Calculated properties

Q: What does r²SCAN give for Au₃InAl (space group P2₁/m)?
A: The CIE 1976 lightness is 90, the a* (CIELAB colour) is 0.00, the b* value is 1 and the CIELAB chroma C* is 1.

Q: What does r²SCAN+rVV10 give for KTlHfCl₆ (space group P3̄1c)?
A: The minimum hafnium–chlorine bond distance d_min is 2.46 Å, the minimum potassium–chlorine bond distance d_min is 3.10 Å and the minimum thallium–chlorine bond distance d_min is 3.17 Å.